VNbO4 (space group Cmm2) by PET-OMat-S (machine-learned potential) => cell volume V 140.5 Å³, number of formula units Z 2, volume per atom 11.71 Å³
sodium silver scandium chloride (NaAg₂ScCl₆) (space group R3) by PBEsol => cell volume (hexagonal axes, Z = 3) 694.4 Å³
titanium tungsten carbide (Ti₂W₂C₃) (space group C2/m) by PBEsol => unit cell volume (Z = 2) 154.7 Å³
Ca3SeC3 (space group P-6m2) by PBEsol => unit cell volume (Z = 1) 129.5 Å³
WOF2 (space group Ima2) by r2SCAN+rVV10 => volume of the unit cell 224.2 Å³, number of formula units Z 4, volume per atom 14.01 Å³
strontium ruthenium germanide (SrRu₂Ge₂) (space group I4/mmm) by PBEsol => cell volume (Z = 2) 187.5 Å³
FeCo₂Ni intermetallic (space group P4/mmm) by SevenNet-l3i5 (machine-learned potential) => unit cell volume 41.33 Å³, number of formula units Z 1
pyrochlore Pr₂Zr₂O₇ by r2SCAN => volume of the unit cell 1247 Å³, number of formula units Z 8, volume per atom 14.17 Å³
scandium chromium molybdenum nitride (Sc₂CrMoN₅) (space group P1̄) by r2SCAN => unit cell volume 204.3 Å³, number of atoms in the cell 18, volume per atom 11.35 Å³
C1 Hf2 N1 (space group R3m) by PBE => cell volume (hexagonal axes, Z = 3) 182.4 Å³
rock-salt GaAs (space group Fm-3m) by PET-OMAD-S (machine-learned potential) => conventional cell volume 149.4 Å³, number of formula units Z 4
nickel oxide (Ni₃O₄) (space group Cmmm) by r2SCAN => volume of the unit cell 136.6 Å³, number of atoms in the cell 14, volume per atom 9.760 Å³
PrNi₅ intermetallic (space group P6/mmm) by B3LYP => cell volume V (Z = 1) 88.86 Å³
yttrium iron nickel nitride (YFeNi₄N₈) (space group F4̄3m) by PBE => conventional cell volume 568.1 Å³, number of atoms in the cell 56, volume per atom 10.14 Å³
FeRh₄ZnPb₂ intermetallic (space group P4/mmm) by MACE-MPA-0 (machine-learned potential) => conventional cell volume 129.4 Å³, number of formula units Z 1
CdSbO2Cl (space group C2/m) by PBEsol => volume of the unit cell 336.7 Å³, number of atoms in the cell 20, volume per atom 16.83 Å³
LiSrP (space group R-3m) by SOGGA => volume of the conventional unit cell (hexagonal axes, Z = 6) 467.3 Å³
W3MoN4 (space group P3m1) by r2SCAN => volume of the conventional unit cell 94.02 Å³, number of formula units Z 1, volume per atom 11.75 Å³
lutetium zirconium oxide (Lu₂ZrO₅) (space group P2₁/c) by r2SCAN => volume of the unit cell (Z = 8) 828.2 Å³
Cd1 Cl1 Hg1 P1 (space group R3m) by PBE+D3(BJ) => unit cell volume (hexagonal axes, 12 atoms) 337.0 Å³, volume per atom 28.08 Å³
NaPtI4 (space group C2/m) by r2SCAN+rVV10 => unit-cell volume 400.6 Å³, number of atoms in the cell 12
Zr2Si (space group P63/mmc) by PET-OMat-S (machine-learned potential) => unit cell volume 114.6 Å³, number of formula units Z 2
tetragonal Sr₂FeMoO₆ (space group I4/m) by r2SCAN => unit cell volume (Z = 2) 245.0 Å³
LaYMgO4 (space group P4122) by r2SCAN => conventional cell volume (Z = 4) 436.0 Å³